Calculations on cubic RbCl(110) covered by cubic ZnS(110) with r2SCAN+rVV10 with HSE06 band edges yield a valence offset (film less substrate) of 2.43 eV and a conduction offset (film less substrate) of -0.459 eV.
With r2SCAN, we obtain for a chemically disordered alloy of Gd$_{2.667}$Y$_{0.333}$GaO$_6$ in Cmc2$_1$ an interaction parameter of 0.021 eV per shared site, a density of 7.40 g/cm³ and a volume above Vegard's law of 0.0 %.
Calculations on Mg$_2$PH in R$\bar{3}$m with PBEsol (remark: without LO-TO splitting) yield a highest zone-center phonon of 697 cm-1.
Calculations on In$_5$MgLa$_6$ in Cmmm with r2SCAN yield a volume of 31.1 Å³/atom.
Calculations on C$_{28}$H$_{16}$Cu$_2$FeN$_{12}$ in P$\bar{1}$ with HSE06 yield a calculated layer band gap of 2.80 eV.
Calculations on CaFeRuB2 in I-4m2 with r2SCAN + SOC yield a spin magnetisation of 0.32 T.
With HSE06 + SOC, we obtain for mobile electrons in Au$_2$SrF$_8$ in I422 a highest power factor over relaxation time (300 K) of 13 ×10¹⁰ W/(m K² s), a highest power factor over relaxation time (600 K) of 16 ×10¹⁰ W/(m K² s) and a highest power factor over relaxation time (900 K) of 15 ×10¹⁰ W/(m K² s).
With r2SCAN + SOC, we obtain for BeNaAs in P6$_3$/mmc a undoped Seebeck coefficient (a, 900 K) of 192 μV/K.
With r2SCAN, we obtain for a chemically disordered alloy of Mo$_3$Se$_2$Te$_2$ in R$\bar{3}$ a mean nearest neighbour distances (Mo–Se) of 2.61 Å and a mean nearest neighbour distances (Mo–Te) of 2.78 Å.
Calculations on ordered Mg$_{0.25}$Hg$_{0.75}$Te in P$\bar{4}$3m with HSE06 yield a calculated band gap of 0.77 eV.
Calculations on Sr2Ta2O7 in C2/m with r2SCAN yield a field gradient Vzz (Sr) of 3.90 ×10²¹ V/m², a field gradient's asymmetry (Sr) of 0.28, a quadrupole coupling size (Sr) of 28.8 MHz, a highest NQR line (Sr) of 4.76 MHz, a field gradient Vzz (Ta) of 18.0 ×10²¹ V/m² and a field gradient's asymmetry (Ta) of 0.21.
With r2SCAN, we obtain for In$_2$La in Fd$\bar{3}$m a volume of 27.3 Å³/atom.
Calculations on NaAgTc2O8 in P-3m1 with HSE06 yield a calculated least direct gap of 3.50 eV and a calculated band gap with spin-orbit coupling of 3.35 eV.
With r2SCAN, we obtain for Ba$_2$Ge$_5$Si$_3$O$_{18}$ in P$\bar{6}$ a volume of 13.5 Å³/atom.
Calculations on Y2NiAu in P21/m with r2SCAN yield a bulk modulus of 86 GPa.
Calculations on FeSi-type CrGe (at p = 6 GPa) with HSE06 yield a density of states within about 0.2 eV of the Fermi level of 0.275 states/eV per atom, a spin polarisation near the Fermi level of -99.94 % and a largest spin moment on one atom of 2.177 μB.
Calculations on NiSnB$_2$O$_6$ in R$\bar{3}$ with r2SCAN+U yield a gap slope with pressure of 34.6 meV/GPa, a calculated gap slope with log volume of -5.87 eV, a calculated least direct gap slope with log volume of -3.91 eV, a log moment slope with log volume of -0.03 and a hydrostatic bulk modulus of 170 GPa.
With RPA@PBEsol, we obtain for AlNi$_2$Si$_2$ in P$\bar{3}$m1 (remark: doubtful: it includes the strain energy of another functional's geometry) a formation energy of -0.33 eV/atom.
With r2SCAN+rVV10, we obtain for Tc$_6$Cs$_4$S$_{13}$ in C2/c an electron density of states mass of 21 m_e, an effective density of conduction states at 300 K of 2.4e+21 per cm³, a distance to the next conduction band of 0.00 eV, a hole mass of 2.4 m_e, a hole density of states mass of 2.8 m_e and an effective density of valence states at 300 K of 1.2e+20 per cm³.
With r2SCAN, we obtain for Pt$_2$Ni$_3$La in Cmmm a nearest neighbours (Ni–Ni) of 2.41 Å, a nearest neighbours (Ni–Pt) of 2.56 Å and a nearest neighbours (La–Ni) of 3.01 Å.
With r2SCAN + SOC, we obtain for Hf2CrB2 in P4/mbm a magnetic anisotropy constant of 0.13 MJ/m³ and a magnetic anisotropy energy of 0.051 meV per magnetic atom.
With PBEsol, we obtain for Ga$_4$CuAg in P4/mmm a volume of 17.3 Å³/atom.
With strained cells' levels (r2SCAN, without spin-orbit coupling), we obtain for SnGa$_4$Sb$_2$Te in I$\bar{4}$ (temperature: 600, bands: hse06, carriers: electrons, doping: 19) an electrons' deformation potential of 5.2 eV.
With r2SCAN, we obtain for Nb3CrFe8 in R3m a formation energy of 0.02 eV/atom.
Calculations on CaBrCl in P2$_1$/m with r2SCAN+rVV10 yield a quadrupole coupling size (Br) of 20.3 MHz, a highest NQR line (Br) of 10.5 MHz, a field gradient Vzz (Cl) of -1.73 ×10²¹ V/m², a field gradient's asymmetry (Cl) of 0.29, a quadrupole coupling size (Cl) of 3.41 MHz and a highest NQR line (Cl) of 1.73 MHz.
With r2SCAN+rVV10, we obtain for CsKCu2I4 in I222 an electron mass (along c) of 1.7 m_e, an electron mass (along a) of 2.0 m_e and an electron mass (along b) of 2.8 m_e.
With r2SCAN with HSE06 band edges, we obtain for B at the In position in InIrZrMg in F$\bar{4}$3m a transition level above valence band (0/-1) of 0.92 eV and a transition level below conduction band (0/-1) of 0.19 eV.
Calculations on orthorhombic W₂TiMoS₈ in Pmm2 with rev-vdW-DF2 yield a formation energy of -1.05 eV/atom.
With r2SCAN+U, we obtain for NiCrO$_4$·H$_2$O in C2/c a field gradient Vzz (Ni) of 4.45 ×10²¹ V/m², a field gradient's asymmetry (Ni) of 0.20, a quadrupole coupling size (Ni) of 17.4 MHz, a highest NQR line (Ni) of 8.77 MHz, a field gradient Vzz (Cr) of -1.76 ×10²¹ V/m² and a field gradient's asymmetry (Cr) of 0.51.
Calculations on TiSn4O10 in P-1 with r2SCAN yield an energy above hull of 21 meV/atom, a cohesive energy of 5.21 eV/atom, a density of 6.43 g/cm³ and a formation energy with spin-orbit coupling of -2.133 eV/atom.
With r2SCAN, we obtain for Au$_2$ScCa$_2$ in P4/mbm a unscreened plasma energy of free electrons of 2.70 eV, a least unscreened plasma energy over polarisations of 2.48 eV, a lowest plasmon of 3.98 eV, a width of clear window above plasmon of 0.00 eV, a plasmonic quality −ε1/ε2 at 633 nm of 0.61 and a sunlight absorbed by an opaque piece of 36 %.
In experiments on TiFeO3 (ilmenite, R-3), the formation enthalpy is -1231.9 kJ/mol (298.15 K). With optB88-vdW, we obtain for TiFeO3 in Amm2 (remark: doubtful: it includes the strain energy of another functional's geometry) a formation energy of -2.22 eV/atom.